| Compound | Method | Result |
|---|---|---|
| tetragonal Hf5Te4 (110)/TiO2 (100) [P42/mnm] stack | r²SCAN+rVV10 | shortest distance across the interface 2.00 Å; interface dipole barrier -1.99 eV |
| tetragonal TiH2 (112)/cubic Gd3Ga5O12 (110) stack | r²SCAN+rVV10 | shortest distance across the interface 1.74 Å; interface dipole barrier 0.35 eV |
| I41md NbAs(001) on I-42d CuBSe2(110) | r²SCAN+rVV10 | shortest distance across the interface 2.32 Å |
| cubic Sr3SnO (110)/cubic SnF3 (110) stack | r²SCAN+rVV10 | shortest distance across the interface 2.32 Å; interface dipole barrier -2.62 eV |
| rhombohedral Pt3Te4 (0001)/orthorhombic MgB7 (001) stack | r²SCAN+rVV10 | shortest distance across the interface 2.24 Å; interface dipole barrier 1.01 eV |
| cubic RuAl (110)/zinc-blende AlSb (110) stack | r²SCAN+rVV10 | shortest distance across the interface 2.41 Å; interface dipole barrier 0.37 eV |
| cubic ZnGa2O4 (100)/cubic GaAs (100) stack, coincidence cell 2 | r²SCAN+rVV10 | shortest distance across the interface 1.89 Å; interface dipole barrier -0.0249 eV |
| CsCl-type NdZn (110)/orthorhombic YBO3 (100) stack | r²SCAN+rVV10 | shortest distance across the interface 2.43 Å; interface dipole barrier 1.20 eV |